Computed values

Crystal & Symmetry & System & Functional & Remark & net magnetic moment μ [μB/atom] \\
\hline
PbFCl-type BaHCl & - & - & r²SCAN+rVV10 & - & 0.00 \\
Mg$_3$Sc$_2$Al$_8$Te$_8$S$_{10}$ & P2/m, monoclinic & - & HSE06+D3 & - & 0.00 \\
Ga$_2$SiSe & I$\bar{4}$2d, tetragonal & - & r2SCAN & - & 0.00 \\
WMoS$_4$ & Pmma, orthorhombic & - & HSE06+D3 & - & 0.00 \\
SrFe$_2$As$_2$ & I4/mmm, tetragonal & - & revPBE+D3 & in its own antiferromagnetic order & 0.00 \\
Zn$_{10}$Si$_9$As$_{12}$P$_4$Te$_4$ & I$\bar{4}$, tetragonal & - & r²SCANh & - & 0.00 \\
V$_3$SnSb$_2$ & P2$_1$/m, monoclinic & - & r2SCAN & - & 0.00 \\
Sr$_3$SnSe$_2$S$_2$ & Cm, monoclinic & - & r²SCAN+rVV10 & - & 0.00 \\
Li$_2$MgO$_2$ & P$\bar{3}$m1, trigonal & - & r2SCAN & - & 0.00 \\
YSc$_3$Te$_2$ & C2/m, monoclinic & - & r²SCAN+rVV10 & - & 0.19 \\
TiWCo$_5$RhAl$_4$ & Pmmm, orthorhombic & - & r2SCAN & - & 0.31 \\
ZrTiZnN & Cmcm, orthorhombic & - & r2SCAN & - & 0.00 \\
Mn$_3$Se$_4$ & Fd$\bar{3}$m, cubic & - & optPBE-vdW & not the ground state & 1.85 \\
TlNiInF6 & P312 & - & r²SCAN+U & - & 0.22 \\
Pt$_4$Cu$_5$Al & P$\bar{1}$, triclinic & - & r2SCAN & - & 0.00 \\
H-LaBO$_3$ & - & - & HSE06 & - & 0.00 \\
CeCdAsO & P4/nmm, tetragonal & - & r2SCAN & - & 0.00 \\
W$_6$Fe$_7$ & R$\bar{3}$m, rhombohedral & - & r2SCAN & - & 0.00 \\
ScV$_2$O$_6$ & Cm, monoclinic & - & r²SCAN+U & - & 0.11 \\
perovskite SrIrO$_3$ & - & - & r2SCAN & - & 0.20 \\
SrAgAl$_3$ & I4mm, tetragonal & - & r2SCAN & - & 0.00 \\
ThAl$_4$C$_4$ & P4/n, tetragonal & - & r2SCAN & - & 0.00 \\
Ag$_2$MgAlS$_4$ & I$\bar{4}$, tetragonal & - & r2SCAN & - & 0.12 \\
CrTiF8 & I41/a & - & r²SCAN+U+rVV10 & the magnetic order is undecided & 0.00 \\
CrRu$_{15}$AlGe$_{15}$ & R3, rhombohedral & - & r2SCAN & the magnetic order is undecided & 0.09 \\
InGa$_3$S$_4$ & Pnma, orthorhombic & - & r²SCAN+rVV10 & - & 0.00 \\
Cu(NO$_3$)$_2$·6H$_2$O & P$\bar{1}$, triclinic & - & r²SCAN+U+rVV10 & - & 0.00 \\
Rb$_2$LaPuSe$_4$ & P2/m, monoclinic & - & r²SCAN+rVV10 & - & 0.62 \\
KNa$_2$GdI$_6$ & R3, rhombohedral & - & r²SCAN+rVV10 & the magnetic order is undecided & 0.70 \\
Li$_2$YNpF$_8$ & I$\bar{4}$, tetragonal & - & r²SCAN+U & - & 0.33 \\
Au2CoGeS4 & Pmn21 & spins ferromagnetic & r2SCAN & - & 0.38 \\
CaInPuCl$_6$ & P$\bar{3}$1c, trigonal & - & r²SCAN+U & - & 0.56 \\